{"formula": "Ba2Sb2O2Te3", "sg": "C2/m", "xc": "DFT (r2SCAN)", "E_form [eV atom⁻¹]": -1.5}
{"formula": "BaAu", "sg": "Pnma", "xc": "DFT (r2SCAN)", "number of 5p electrons per barium atom in filled states": 6.0, "EF-referenced center of mass of the occupied Ba 5p partial DOS [eV]": -14.30, "number of 5d electrons per gold atom in filled states": 9.8, "EF-referenced center of mass of the occupied Au 5d partial DOS [eV]": -4.60}
{"formula": "NaAuI2", "sg": "R-3m", "xc": "r²SCAN+rVV10", "number of 5d electrons per gold atom in filled states": 9.7, "barycentre of the filled part of the Au 5d band referenced to the valence band edge Ev [eV]": -1.95, "number of 5p electrons per iodine atom in filled states": 5.5, "barycentre of the filled part of the I 5p band referenced to the valence band edge Ev [eV]": -1.73}
{"formula": "BaGeB2Se6", "sg": "P1", "case": "evaluated at temperature T = 300 K", "xc": "DFT (r2SCAN)", "a-axis lattice thermal conductivity [W/mK]": 2.0, "lattice thermal conductivity κl in the b direction [W/mK]": 1.8, "phonon thermal conductivity parallel to c [W/mK]": 1.8}
{"formula": "ordered Mg0.5Zn0.5S", "sg": "Pmc21", "case": "(110) surface plane, outermost layer MgZnS2, subsurface MgZnS2, from the bulk band edges", "xc": "hybrid DFT (HSE06)", "E_vac − E_CBM [eV]": 3.1}
{"formula": "BaRuF6", "sg": "P-1", "xc": "DFT (r2SCAN)", "Pugh's ratio B/G": 1.88, "longitudinal sound velocity [km s⁻¹]": 3.75, "transverse speed of sound [km s⁻¹]": 2.09, "mean sound speed [km s⁻¹]": 2.33, "Debye characteristic temperature [K]": 286, "lower limit of lattice thermal conductivity [W/mK]": 0.75}
{"formula": "keatite (silica)", "case": "-1.5% [001] uniaxial strain", "xc": "DFT (PBEsol)", "CBM effective mass [m0]": 0.53, "measured": "SiO2 (amorphous): electron mass 0.5 m_e (film, tunnelling effective mass, thermally grown thin oxide, Fowler-Nordheim tunnelling)"}
{"formula": "CrBr3", "sg": "R-3", "xc": "SCAN", "net magnetization [μ_B/atom]": 0.8, "measured": "saturation moment per atom 0.75 μB (extrapolated to 0 K)"}